Simulation summary

InAlAs (In fraction 0.0625)–GaAsP (P fraction 0.125) heterointerface on a (001) GaAs substrate by HSE06+SOC → conduction band offset Ec(GaAs₀.₈₇₅P₀.₁₂₅) − Ec(In₀.₀₆₂₅Al₀.₉₃₇₅As) -0.051 eV, valence band offset Ev(In₀.₀₆₂₅Al₀.₉₃₇₅As) − Ev(GaAs₀.₈₇₅P₀.₁₂₅) -0.472 eV, calculated energy gap of In₀.₀₆₂₅Al₀.₉₃₇₅As 1.923 eV, calculated energy gap of GaAs₀.₈₇₅P₀.₁₂₅ 1.401 eV
germanium–ZnSeTe (Te fraction 0.25) heterointerface on a (110) Ge substrate by HSE06+SOC (remark: this method failed a lab check: barrier for electrons) → conduction band offset Ec(ZnSe₀.₇₅Te₀.₂₅) − Ec(Ge) 0.147 eV
Hg₀.₂₅Cd₀.₇₅S₀.₀₆₂₅Te₀.₉₃₇₅–magnesium telluride heterointerface on a (001) CdTe substrate by HSE06+SOC → conduction band offset Ec(MgTe) − Ec(Hg₀.₂₅Cd₀.₇₅S₀.₀₆₂₅Te₀.₉₃₇₅) 1.410 eV, valence band offset Ev(Hg₀.₂₅Cd₀.₇₅S₀.₀₆₂₅Te₀.₉₃₇₅) − Ev(MgTe) 0.780 eV, calculated energy gap of Hg₀.₂₅Cd₀.₇₅S₀.₀₆₂₅Te₀.₉₃₇₅ 0.745 eV, calculated energy gap of MgTe 2.935 eV
Na₀.₅Ag₀.₅TaO₃–KTa₀.₇₅Sb₀.₂₅O₃ heterointerface on a (001) KTaO₃ substrate by a dielectric-dependent hybrid+SOC (remark: this method failed a lab check: barrier for electrons) → conduction band offset Ec(KTa₀.₇₅Sb₀.₂₅O₃) − Ec(Na₀.₅Ag₀.₅TaO₃) -0.037 eV
Al0.5Ga0.5As/In0.125Al0.875As0.625P0.375 on GaAs(110) by HSE06+SOC → conduction band offset Ec(In₀.₁₂₅Al₀.₈₇₅As₀.₆₂₅P₀.₃₇₅) − Ec(Al₀.₅Ga₀.₅As) -0.291 eV, valence band offset Ev(Al₀.₅Ga₀.₅As) − Ev(In₀.₁₂₅Al₀.₈₇₅As₀.₆₂₅P₀.₃₇₅) 0.348 eV, calculated energy gap of Al₀.₅Ga₀.₅As 1.943 eV, calculated energy gap of In₀.₁₂₅Al₀.₈₇₅As₀.₆₂₅P₀.₃₇₅ 2.000 eV
AlAsP (P fraction 0.4375)–InAlAs (In fraction 0.25) heterointerface on a (001) GaAs substrate by HSE06+SOC → conduction band offset Ec(In₀.₂₅Al₀.₇₅As) − Ec(AlAs₀.₅₆₂₅P₀.₄₃₇₅) 0.274 eV, valence band offset Ev(AlAs₀.₅₆₂₅P₀.₄₃₇₅) − Ev(In₀.₂₅Al₀.₇₅As) -0.397 eV, calculated energy gap of AlAs₀.₅₆₂₅P₀.₄₃₇₅ 1.914 eV, calculated energy gap of In₀.₂₅Al₀.₇₅As 1.791 eV
β-Al0.75Ga1.25O3/β-Al1.25Ga0.75O3 on β-Al0.75Ga1.25O3(001) by a dielectric-dependent hybrid+SOC → conduction band offset Ec(β-Al₁.₂₅Ga₀.₇₅O₃) − Ec(β-Al₀.₇₅Ga₁.₂₅O₃) 0.481 eV, calculated energy gap of β-Al₀.₇₅Ga₁.₂₅O₃ 5.937 eV, calculated energy gap of β-Al₁.₂₅Ga₀.₇₅O₃ 6.570 eV
Al₀.₁₂₅Ga₀.₈₇₅As₀.₀₆₂₅P₀.₉₃₇₅–AlGaP (Al fraction 0.6875) heterointerface on a (110) Al₀.₂₅Ga₀.₇₅P substrate by HSE06+SOC → conduction band offset Ec(Al₀.₆₈₇₅Ga₀.₃₁₂₅P) − Ec(Al₀.₁₂₅Ga₀.₈₇₅As₀.₀₆₂₅P₀.₉₃₇₅) -0.339 eV, valence band offset Ev(Al₀.₁₂₅Ga₀.₈₇₅As₀.₀₆₂₅P₀.₉₃₇₅) − Ev(Al₀.₆₈₇₅Ga₀.₃₁₂₅P) 0.379 eV, calculated energy gap of Al₀.₁₂₅Ga₀.₈₇₅As₀.₀₆₂₅P₀.₉₃₇₅ 2.17 eV, calculated energy gap of Al₀.₆₈₇₅Ga₀.₃₁₂₅P 2.21 eV
AlAsP (P fraction 0.125)–AlAsSb (Sb fraction 0.125) heterointerface on a (001) GaAs substrate by HSE06+SOC → conduction band offset Ec(AlAs₀.₈₇₅Sb₀.₁₂₅) − Ec(AlAs₀.₈₇₅P₀.₁₂₅) 0.001 eV, valence band offset Ev(AlAs₀.₈₇₅P₀.₁₂₅) − Ev(AlAs₀.₈₇₅Sb₀.₁₂₅) -0.351 eV, calculated energy gap of AlAs₀.₈₇₅P₀.₁₂₅ 1.974 eV, calculated energy gap of AlAs₀.₈₇₅Sb₀.₁₂₅ 1.624 eV
CdMgS (Cd fraction 0.5625)–MgSSe (Se fraction 0.1875) heterointerface on a (001) Hg₀.₀₆₂₅Zn₀.₉₃₇₅Se substrate by HSE06+SOC → conduction band offset Ec(MgS₀.₈₁₂₅Se₀.₁₈₇₅) − Ec(Cd₀.₅₆₂₅Mg₀.₄₃₇₅S) 0.842 eV, valence band offset Ev(Cd₀.₅₆₂₅Mg₀.₄₃₇₅S) − Ev(MgS₀.₈₁₂₅Se₀.₁₈₇₅) 0.283 eV, calculated energy gap of Cd₀.₅₆₂₅Mg₀.₄₃₇₅S 2.980 eV, calculated energy gap of MgS₀.₈₁₂₅Se₀.₁₈₇₅ 4.105 eV
In0.6875Ga0.3125As/In0.25Al0.75As0.5Sb0.5 on In0.75Al0.25As(001) by HSE06+SOC → conduction band offset Ec(In₀.₂₅Al₀.₇₅As₀.₅Sb₀.₅) − Ec(In₀.₆₈₇₅Ga₀.₃₁₂₅As) 1.18 eV, valence band offset Ev(In₀.₆₈₇₅Ga₀.₃₁₂₅As) − Ev(In₀.₂₅Al₀.₇₅As₀.₅Sb₀.₅) -0.0421 eV, calculated energy gap of In₀.₆₈₇₅Ga₀.₃₁₂₅As 0.405 eV, calculated energy gap of In₀.₂₅Al₀.₇₅As₀.₅Sb₀.₅ 1.54 eV
InGaAs (In fraction 0.1875)–InGaAs (In fraction 0.4375) heterointerface on a (001) GaAs substrate by HSE06+SOC → conduction band offset Ec(In₀.₄₃₇₅Ga₀.₅₆₂₅As) − Ec(In₀.₁₈₇₅Ga₀.₈₁₂₅As) -0.168 eV, valence band offset Ev(In₀.₁₈₇₅Ga₀.₈₁₂₅As) − Ev(In₀.₄₃₇₅Ga₀.₅₆₂₅As) -0.0896 eV, calculated energy gap of In₀.₁₈₇₅Ga₀.₈₁₂₅As 1.02 eV, calculated energy gap of In₀.₄₃₇₅Ga₀.₅₆₂₅As 0.760 eV
In0.375Al0.625As/AlAs0.5Sb0.5 on InP(110) by HSE06+SOC → conduction band offset Ec(AlAs₀.₅Sb₀.₅) − Ec(In₀.₃₇₅Al₀.₆₂₅As) 0.236 eV, valence band offset Ev(In₀.₃₇₅Al₀.₆₂₅As) − Ev(AlAs₀.₅Sb₀.₅) -0.274 eV, calculated energy gap of In₀.₃₇₅Al₀.₆₂₅As 1.559 eV, calculated energy gap of AlAs₀.₅Sb₀.₅ 1.520 eV
indium phosphide–InAlAs (In fraction 0.9375) heterointerface on a (001) InP substrate by HSE06+SOC → conduction band offset Ec(In₀.₉₃₇₅Al₀.₀₆₂₅As) − Ec(InP) -0.383 eV, valence band offset Ev(InP) − Ev(In₀.₉₃₇₅Al₀.₀₆₂₅As) -0.537 eV, calculated energy gap of InP 1.384 eV, calculated energy gap of In₀.₉₃₇₅Al₀.₀₆₂₅As 0.465 eV
InGaAs (In fraction 0.9375)–aluminum antimonide heterointerface on a (110) InAs substrate by HSE06+SOC → conduction band offset Ec(AlSb) − Ec(In₀.₉₃₇₅Ga₀.₀₆₂₅As) 1.354 eV, valence band offset Ev(In₀.₉₃₇₅Ga₀.₀₆₂₅As) − Ev(AlSb) -0.253 eV, calculated energy gap of In₀.₉₃₇₅Ga₀.₀₆₂₅As 0.260 eV, calculated energy gap of AlSb 1.362 eV
yttrium scandate–Sr₀.₅Pb₀.₅Sn₀.₂₅Ti₀.₇₅O₃ heterointerface on a (001) SrTiO₃ substrate by a dielectric-dependent hybrid+SOC (remark: this method failed a lab check: barrier for electrons) → conduction band offset Ec(Sr₀.₅Pb₀.₅Sn₀.₂₅Ti₀.₇₅O₃) − Ec(YScO₃) -3.144 eV